Computed values

Calculations on double perovskite Ca₂CrTaO₆ with r2SCAN+U and HSE06 yield a total (electronic + ionic) dielectric constant of 20.